Calculations on Na3Mn3USe8 in No. 166 with r²SCAN yield a nearest neighbours (Mn–Se) of 2.63 Å, a nearest neighbours (U–Se) of 2.76 Å and a nearest neighbours (Na–Se) of 2.99 Å. Calculations on SrAu3 in No. 47 with r²SCAN yield an interband ε2 (0.5 eV) of 1.6, an interband ε2 (0.75 eV) of 1.6, an interband ε2 (1 eV) of 3.7, an interband ε2 (1.25 eV) of 9.7, an interband ε2 (1.5 eV) of 21 and an interband ε2 (2 eV) of 13. Calculations on Rb3NaCr2Cl9 in No. 164 with r2SCAN+U+rVV10 yield an electron mass (in the ab plane) of 0.77 m_e and an electron mass (along c) of 1.2 m_e. With r²SCAN, we obtain for YTa2Si2 in I4/mmm a plasma frequency of 4.06 eV, a rms Fermi velocity of 6.13 ×10⁵ m/s, a resistivity times mean free path of 19.5 ×10⁻¹⁶ Ω m², a lowest plasma frequency of 2.60 eV, a highest plasma frequency of 4.62 eV and a resistivity times mean free path along best axis of 16.0 ×10⁻¹⁶ Ω m². With r2SCAN+rVV10, we obtain for Ra2Te3 in P-1 an energy above hull of 65 meV/atom, a cohesive energy of 3.72 eV/atom, a density of 6.25 g/cm³ and a formation energy with spin-orbit coupling of -1.546 eV/atom. With r²SCAN, we obtain for the MgPt5 (111) surface in No. 65 a surface energy of 1.9 J/m². With HSE06, we obtain for Ba2InSb2 in No. 36 a calculated band gap of 0.0 eV. With r²SCAN, we obtain for sodium wolframate (Na2WO4) in No. 227 a static dielectric constant of 6. Experiment gives it a static permittivity of 5.7 (ceramic, microwave frequency, cold sintered, optimised sintering and heat treatment). With r²SCAN, we obtain for Mg6Ir2Au in No. 164 a resistivity times mean free path along worst axis of 16.6 ×10⁻¹⁶ Ω m². With PBEsol, we obtain for Zn2GaAl in No. 12 (pressure: 16 GPa) (remark: without LO-TO splitting) a highest zone-center phonon frequency of 335 cm⁻¹. Calculations on a Zn-on-Li antisite defect (Zn_Li) in Li3Zn2SbO6 in No. 12 (4g site at (0, 0.33, 0)) with r2SCAN with HSE06 band edges (remark: further charges may be stable) yield a unpaired electrons (charge +1) of 0.00 and a unpaired electrons (charge 0) of 1. Calculations on the (11-20) surface of Ti4InSiC2 in P-6m2 (4.6 Å film) with PBEsol yield a work function of 3.6 eV. Calculations on Ba6HfO8 in Fm-3m with r²SCAN yield a vibrational free energy (50 K) of 38 meV/atom, a vibrational free energy (100 K) of 34 meV/atom, a vibrational free energy (200 K) of 16 meV/atom, a vibrational free energy (298 K) of -12 meV/atom, a vibrational free energy (600 K) of -139 meV/atom and a vibrational free energy (1000 K) of -367 meV/atom. Calculations on Hf3Pd4As4 in No. 6 with r2SCAN with spin–orbit coupling (remark: The undoped crystal's own electrons and holes change the coefficient by 10 μV/K or more up to 10²⁰ per cm³ at 300 K, up to 10²⁰ at 600 K and up to 10²¹ at 900 K, and the second set's often at heavier doping and lower temperature too. Those values, of which some even have their sign reversed, hang on the overlap, and on giving electrons and holes the same relaxation time. r2SCAN can close a real gap. HSE06 gives these bands no gap) yield a undoped Seebeck coefficient (best conducting, 300 K) of -26 μV/K, a undoped Seebeck coefficient (best conducting, 600 K) of -5 μV/K, a undoped Seebeck coefficient (best conducting, 900 K) of 12 μV/K, a undoped Seebeck coefficient (second, 300 K) of 2 μV/K, a undoped Seebeck coefficient (second, 600 K) of 8 μV/K and a undoped Seebeck coefficient (second, 900 K) of 2 μV/K. Calculations on Ba3YB24 in P4/mmm with r²SCAN yield a states at the Fermi level per eV per atom of its element (Ba 5d) of 0.097, a states at the Fermi level per eV per atom of its element (Y 4d) of 0.35 and a states at the Fermi level per eV per atom of its element (B 2p) of 0.027. Calculations on YGa3N4 in No. 160 with r2SCAN+D3(BJ)-ATM yield a calculated smallest direct gap of 1.876 eV. With r2SCAN+rVV10, we obtain for KCu2InCl6 in No. 148 an electron mass (in the ab plane) of 0.48 m_e and an electron mass (along c) of 0.96 m_e. Calculations on C16H18FN in No. 5 with r2SCAN+rVV10 yield a hole mass (along b) of 1.0 m_e and a hole mass (along a) of 42 m_e. Calculations on Ba2ScAu3Sb4 in No. 115 with r2SCAN+rVV10 yield a shear modulus of 20.5 GPa, a Young's modulus of 55.5 GPa, a Poisson ratio of 0.36, a density of 8.55 g/cm³, a hydrostatic bulk modulus of 64.5 GPa and a universal anisotropy index of 0.26. Calculations on the Zr2RuPd (110) surface in No. 123 (9.1 Å thick film) with r²SCAN yield a density of states within about 0.2 eV of the Fermi level of 0.785 states/eV per atom. With r²SCAN, we obtain for Sc6ZnBi2 in No. 189 an electrons per atom (filled shells, Sc 3d) of 1.9, a band centre from the Fermi level (filled shells, Sc 3d) of -1.45 eV, an electrons per atom (filled shells, Zn 3d) of 9.9, a band centre from the Fermi level (filled shells, Zn 3d) of -7.06 eV, an electrons per atom (filled shells, Bi 6s) of 1.7 and a band centre from the Fermi level (filled shells, Bi 6s) of -11.72 eV. Calculations on lithium metagermanate (Li2GeO3) in No. 36 with r²SCAN yield a rms displacement at 298 K (Li, a) of 0.107 Å, a rms displacement at 298 K (Li, b) of 0.105 Å, a rms displacement at 298 K (Li, c) of 0.112 Å, a rms displacement at 298 K (Ge, a) of 0.075 Å, a rms displacement at 298 K (Ge, b) of 0.070 Å and a rms displacement at 298 K (Ge, c) of 0.068 Å. With vdW-DF-C09, we obtain for the CoPt2Cu (100) surface in No. 139 (5.7 Å thick film) a density of states within about 0.2 eV of the Fermi level of 1.541 states/eV per atom, a spin polarisation near the Fermi level of -64.42 % and a largest spin moment on one atom of 2.072 μB. With r2SCAN+rVV10, we obtain for amorphous Ge23Se39Te38 (remark: a learned potential made the glass; this method failed its lab check; its conductivities tend to be low) a Allen-Feldman thermal conductivity at 300 K of 0.130 W/(m K) and a thermal diffusivity at 300 K of 0.110 mm²/s. Calculations on AuCuSn2 in No. 164 with PBEsol (remark: without LO-TO splitting) yield a highest zone-center phonon frequency of 240 cm⁻¹. With PBEsol0, we obtain for CsBiS2 in No. 160 a calculated band gap of 2.4 eV. When CsBiS2 (β, CsSbS2 type, P21/c) is measured, the band gap is 1.43 eV. Calculations on Rb2MgZn2Sn2S8 in No. 5 with r²SCAN yield a net magnetic moment of 0.0 μB per atom. With r2SCAN+rVV10, we obtain for a bilayer with CdCl2 on top of HfSe2 a binding energy of 10.8 meV/Å², a spacing of 3.42 Å and an interface dipole of -0.0606 eV. Calculations on CoRh3O6 in R3m with r2SCAN+U (remark: the magnetic order is undecided) yield a largest atomic moment of 2.48 μB, a magnetisation of 0.00 T, a size of the spin polarisation at Fermi level of 78 % and a lead of parallel spins over the best other order of -6 meV per magnetic atom. Calculations on KCdAs in No. 61 with r²SCAN yield a bulk modulus of 21 GPa. With r²SCAN, we obtain for HfCo4Al in No. 216 a field gradient Vzz (Hf) of 0.00 ×10²¹ V/m², a field gradient Vzz (Co) of -4.88 ×10²¹ V/m², a field gradient's asymmetry (Co) of 0.00, a quadrupole coupling size (Co) of 49.6 MHz, a highest NQR line (Co) of 10.6 MHz and a field gradient Vzz (Al) of 0.00 ×10²¹ V/m². With r2SCAN with HSE06 band edges, we obtain for the O vacancy (V_O) in BaSm2PtO5 in No. 127 (Wyckoff site 2b, x = 0, y = 0, z = 0.5, growth conditions minimizing the defect formation energy) (remark: further charges may be stable) a formation energy with Fermi level at valence band top (charge +2) of -1.36 eV, a formation energy with Fermi level at valence band top (charge +1) of 1.26 eV and a formation energy with Fermi level at valence band top (charge 0) of 2.17 eV.